Simulation summary

Sc2NbAs3 in I4/mmm by PBEsol+DMFT → electronic heat capacity coefficient 10.128 mJ/(mol K²)